Computed values

The (10-10) facet of Sn3Cu2AuNi6 (space group P-3m1, #164) (7.3 Å slab) was studied in MACE-MPA-0 (machine-learned potential), where its γ_surf equals 1.19 J/m2.

The (211) surface of PtZn (space group Pm-3m) was studied in DFT (r2SCAN), where its γ_surf equals 1.38 J/m2.

Within SevenNet-l3i5 (machine-learned potential), the (10-10) facet of Al3ScO6 (space group P-3m1, #164) (10.9 Å slab) is found to have a γ_surf of 1.10 J/m2.

The (11-20) facet of Ga3InSb4 (space group R3m, #160) (8.9 Å slab) was studied in DFT (LDA) (remark: doubtful: it includes the strain energy of another functional's geometry), where its γ_surf equals 0.58 J/m2.

The (100) facet of tetragonal Fe2BaAs2 (space group I4/mmm, #139) (5.9 Å slab) was studied in DFT (PBE) (remark: doubtful), where its γ_surf equals 1.25 J/m2.

The (010) facet of NbTaTiC3 (space group Imm2, #44) (8.9 Å slab) was studied in rev-vdW-DF2 (remark: doubtful: it includes the strain energy of another functional's geometry), where its γ_surf equals 1.84 J/m2.

The (110) surface of BaSrAuSn (space group F-43m) was studied in DFT (r2SCAN), where its γ_surf equals 0.38 J/m2.

The (11-22) surface of PrPd6Si4 (space group P-6m2) was studied in DFT (r2SCAN), where its γ_surf equals 1.36 J/m2.

The (010) facet of Co2AgNaO4 (space group C2/m, #12) (4.3 Å slab) was studied in PET-MAD-S 1.6 (machine-learned potential), where its γ_surf equals 1.78 J/m2.

Within PET-OMat-S (machine-learned potential), the (110) facet of CoPtFeMn (space group P4mm, #99) (8.0 Å slab) is found to have a γ_surf of 1.95 J/m2.

Within DFT (PBEsol), the (11-20) facet of CV2 (space group P-3m1, #164) (7.2 Å slab) is found to have a γ_surf of 3.64 J/m2.

The (001) surface of CsHf3H4Te2 (space group P4/mmm) was studied in r2SCAN+rVV10, where its γ_surf equals 0.27 J/m2.